At the HSE06 level, monoclinic RbLi2ErBr4Cl2 (C2, no. 5) (remark: 4f levels left out) shows a calculated electronic band gap of 6.04 eV. At the r2SCAN level, rhombohedral MgAu4Zn2Sn (R-3m, no. 166) shows an ε″ (interband, 0.5 eV) of 98, an ε″ (interband, 0.75 eV) of 62, an ε″ (interband, 1 eV) of 53, an ε″ (interband, 1.25 eV) of 31, an ε″ (interband, 1.5 eV) of 22 and an ε″ (interband, 2 eV) of 13. At the r2SCAN level, triclinic MgSi2O5 (P-1, no. 2) shows a net spin moment of 0.00 μ_B/atom. At the r2SCAN+U level, LaUO2Cl2 (P4mm) shows a net spin moment of 0.00 μ_B/atom. At the r2SCAN level, orthorhombic PbUO4 (Cmmm, no. 65) shows a calculated electronic band gap of 1.56 eV. According to PBEsol, rhombohedral Ge5Si3 (R3m, no. 160) has a lowest ω_opt(Γ) (< 0 if imaginary) of 56.90 cm-1. At the r2SCAN+rVV10 level, trigonal GeTe (P3m1, no. 156) shows a calculated electronic band gap of 0.00 eV. Experimentally, GeTe (amorphous) has an optical gap of 0.52 eV (298 K, photon energy where absorption coefficient is 100 cm-1). At the PET-OMat-S+D3(BJ) (machine-learned potential) level, monoclinic Sr2Ni3O8 (C2/m, no. 12) shows a bulk modulus of 107 GPa.